r2SCAN+rVV10 predicts that dimolybdenum carbide (010)/HfW₂(111) has a W_sep of 5.37 J/m², a minimum atom–atom distance between film and substrate of 2.17 Å and an interfacial contact potential of -0.908 eV. r2SCAN+rVV10 predicts that P63/mmc Mg(0001) on Pnma Sb2S3(100) (remark: this method failed a lab check: work of separation) has a W_sep of 1.32 J/m². r2SCAN+rVV10 predicts that aluminum(100)/cubic tantalum nitride (100), lattice match 2 has a W_sep of 1.91 J/m², a minimum atom–atom distance between film and substrate of 1.98 Å and an interfacial contact potential of 1.15 eV. r2SCAN+rVV10 gives barium selenide (100)/manganese(II) fluoride (110) a W_sep of 0.601 J/m², a minimum atom–atom distance between film and substrate of 2.83 Å and an interfacial dipole energy of -1.18 eV. r2SCAN+rVV10 predicts that Ag₂BaSnSe₄(001)/Si₂CN₄(100) has a W_sep of 0.54 J/m², a minimum atom–atom distance between film and substrate of 2.18 Å and an interfacial dipole energy of -0.33 eV. r2SCAN+rVV10 predicts that Fm-3m CaO(100) on F-43m YPtSb(100) has a W_sep of 0.69 J/m², a minimum atom–atom distance between film and substrate of 2.21 Å and an interfacial dipole energy of -1.39 eV. r2SCAN+rVV10 predicts that Im-3m Mo(110) on Pm-3m TmMg(110), fit 2 has a W_sep of 3.35 J/m², a minimum atom–atom distance between film and substrate of 2.75 Å and an interfacial contact potential of 0.987 eV. r2SCAN+rVV10 gives F-43m InAs(100) on P63/mmc SrCuAs(10-10) a W_sep of 0.79 J/m², a minimum atom–atom distance between film and substrate of 2.33 Å and an interfacial dipole energy of 0.49 eV. r2SCAN+rVV10 gives dinickel silicide (001)/diplatinum silicide (101) a W_sep of 3.16 J/m², a minimum atom–atom distance between film and substrate of 2.29 Å and an interfacial contact potential of -0.47 eV. r2SCAN+rVV10 gives tantalum disilicide (101̄0)/cubic zinc sulfide (110) (remark: this method failed a lab check: work of separation) a W_sep of 1.53 J/m². r2SCAN+rVV10 predicts that P42/mnm MoO2(100) on Fm-3m Na2S(110) (remark: this method failed a lab check: work of separation) has a W_sep of 0.69 J/m². r2SCAN+rVV10 predicts that zinc oxide (101̄0)/6H silicon carbide (0001)A, lattice match 2 has a W_sep of 4.58 J/m² and a minimum atom–atom distance between film and substrate of 1.67 Å. r2SCAN+rVV10 predicts that zinc metasilicate (100)/cubic boron nitride (111)B has a W_sep of 2.56 J/m², a minimum atom–atom distance between film and substrate of 1.50 Å and an interfacial dipole energy of -3.52 eV. r2SCAN+rVV10 gives magnesium iodide (011̄1)/strontium nitride iodide (101̄1), lattice match 2 a W_sep of 0.345 J/m², a minimum atom–atom distance between film and substrate of 2.81 Å and an interfacial dipole energy of -0.247 eV. r2SCAN+rVV10 predicts that pentavanadium trisilicide (100)/AuSn₄(010) has a W_sep of 2.80 J/m², a minimum atom–atom distance between film and substrate of 2.48 Å and an interfacial contact potential of -0.56 eV. r2SCAN+rVV10 predicts that a film of strontium(111) on zirconia(101) (tetragonal zirconia structure) (remark: this method failed its lab check) has a W_sep of 0.88 J/m², a work of adhesion (lesser of the work of separation and twice the metal surface energy) of 0.86 J/m² and a contact angle of 0 degrees. r2SCAN+rVV10 predicts that gallium fluoride (011̄2)/rhombohedral lanthanum aluminate (0001) has a W_sep of 2.08 J/m², a minimum atom–atom distance between film and substrate of 1.76 Å and an interfacial dipole energy of 3.17 eV. r2SCAN+rVV10 gives Cu₃Sn(100)/Sr₄P₂O(101) (remark: this method failed a lab check: work of separation) a W_sep of 1.23 J/m². r2SCAN+rVV10 gives Pd₅B₂(100)/ferric oxide (011̄2) (remark: this method failed a lab check: work of separation) a W_sep of 2.98 J/m². r2SCAN+rVV10 predicts that lanthanum oxyorthosilicate (100)/gadolinium titanate (100), lattice match 2 has a W_sep of 1.39 J/m², a minimum atom–atom distance between film and substrate of 1.82 Å and an interfacial dipole energy of -0.622 eV. r2SCAN+rVV10 predicts that lead sulfide (100)/indium antimonide (100) has a W_sep of 0.502 J/m² and a minimum atom–atom distance between film and substrate of 2.66 Å. r2SCAN+rVV10 gives Pm-3m SrTiO3(110) on F-43m AlP(110) a W_sep of 1.72 J/m², a minimum atom–atom distance between film and substrate of 1.83 Å and an interfacial dipole energy of -1.94 eV. r2SCAN+rVV10 gives gadolinium tantalate (010)/silicon(110), lattice match 2 a W_sep of 1.10 J/m², a minimum atom–atom distance between film and substrate of 1.73 Å and an interfacial dipole energy of -1.50 eV. r2SCAN+rVV10 predicts that ScPd₃(110)/bismuth oxyselenide (103) (remark: this method failed a lab check: work of separation) has a W_sep of 2.00 J/m². r2SCAN+rVV10 predicts that silver copper sulfide (010)/barium stannate (100) has a W_sep of 0.753 J/m², a minimum atom–atom distance between film and substrate of 2.27 Å and an interfacial dipole energy of 0.376 eV. r2SCAN+rVV10 gives hafnium carbide (100)/titanium nitride (100) a W_sep of 1.38 J/m², a minimum atom–atom distance between film and substrate of 2.11 Å and an interfacial contact potential of 1.44 eV. r2SCAN+rVV10 predicts that tantalum diboride (0001)/Ba₃P₂O₈(011̄5), lattice match 2 (remark: this method failed a lab check: work of separation) has a W_sep of 1.22 J/m². r2SCAN+rVV10 predicts that rubidium germanium iodide (100)/BaHfN₂(001) has a W_sep of 0.869 J/m², a minimum atom–atom distance between film and substrate of 1.81 Å and an interfacial dipole energy of 2.34 eV. r2SCAN+rVV10 gives I-42d CdSnP2(110) on F-43m CuI(110) a W_sep of 1.01 J/m², a d_min across the interface of 2.19 Å and a dipole at the interface of 0.13 eV. r2SCAN+rVV10 predicts that gold(111)/CaCd₂P₂(0001) (remark: this method failed a lab check: work of separation) has a W_sep of 1.34 J/m². r2SCAN+rVV10 predicts that I41/a CaWO4(001) on Fm-3m PrN(100) has a W_sep of 0.793 J/m², a minimum atom–atom distance between film and substrate of 2.62 Å and an interfacial dipole energy of 0.0745 eV. r2SCAN+rVV10 predicts that P63/mmc Tl(0001) on P6/mmm TaB2(10-11) has a W_sep of 1.28 J/m², a minimum atom–atom distance between film and substrate of 2.57 Å and an interfacial contact potential of -0.83 eV.